Calculated properties

| compound | space group | case | theory | remark | result | measured |
|---|---|---|---|---|---|---|
| Ba2PCl | R-3m, rhombohedral | - | GGA-PBEsol | - | cell length a 4.588 angstrom; lattice constant c 22.33 angstrom; ρ_calc 4.174 g/cm3; average nearest-neighbor distance 3.189 angstrom | a = 4.63, c = 22.71 Å (anti-α-NaFeO2 type), density 4.01 g/cm³ (anti-α-NaFeO2 type) |
| Li2AuCl | R-3m | - | r2SCAN meta-GGA | - | formation energy from the elements -1.12 eV atom⁻¹ | - |
| SrNi2B2N | I4/mmm | - | r2SCAN meta-GGA | - | formation energy from the elements -0.62 eV atom⁻¹ | - |
| In2SeS | P3m1, trigonal | nanosheet, 4 layers | HSE06@PBE | - | calculated bandgap 1.42 eV | - |
| InSbTe3 | P2_1/m, monoclinic | - | r2SCAN+rVV10 | - | total magnetic moment per atom 0.00 μB/atom | - |
| CoCuIn2 | Fm-3m | - | GGA-PBEsol | without LO-TO splitting | ω_max(Γ) 173 cm-1 | - |
| Mn7Cl12 | R-3m, rhombohedral | - | r2SCAN+U+rVV10 | - | mean atomic volume 22.7 Å3/atom | - |
| BaPdSe2 | I-42d | - | GGA-PBE | - | ρ_calc 6.33 g/cm3; ΔE vs. competing phases 132 meV/atom; atomisation energy per atom 3.79 eV atom⁻¹; DOS(E_F) 0.12 per eV per atom | - |
| Nb4CoSi | P4/mcc, tetragonal | - | r2SCAN with the coupling to phonons | - | linear specific heat coefficient at the r2SCAN level 23.09 mJ/(mol K²) | - |
| hexagonal close-packed Y | - | - | DFT-LDA | - | electronic density of states near the Fermi level (within about 0.2 eV) 1.913 states/eV per atom; average v_F 2.588 10⁵ m/s | - |
| NaMgAs | P4/nmm, tetragonal | - | GGA-PBEsol | - | calculated bandgap 1.00 eV | - |
| Li4IBr3 | Pm-3m, cubic | - | GGA-PBEsol | - | formation energy from the elements -1.58 eV atom⁻¹ | - |